DFT results

At the r²SCAN level, Mg2Pd3Al [Cmmm] (remark: metallic, and in good metals electrons carry most of the heat) shows a bulk modulus divided by modulus of rigidity of 3.14, a longitudinal speed of sound of 4.84 km/s, a shear sound velocity of 2.29 km/s, a mean sound velocity vm of 2.58 km/s, a Debye temperature (ΘD) of 310 K and a lower limit of lattice thermal conductivity of 0.85 W/m-K.
According to HSE, K6MnF8 [Fm-3m] has a theoretical lowest direct bandgap of 4.56 eV.
At the GGA-PBEsol level, TaMoRu3Pt3 [P-6m2] shows a frequency of the lowest Γ-point optical mode (negative values denote imaginary frequencies) of 105.9 cm^-1, an e-ph resistivity at 300 K (I ∥ ab) of 23.45 μΩ-cm, a ρc (phonon-limited, 300 K) of 16.27 μΩ-cm, a λe-ph of 0.325 and a conduction-electron mean free path at 300 K of 8.237 nm.
At the r²SCAN level, Eu2Mo4O15 [P-1] shows a ⟨V_Bader⟩(Eu) of 14.9 Å3, a ⟨V_Bader⟩(Mo) of 10.5 Å3 and a ⟨V_Bader⟩(O) of 16.2 Å3.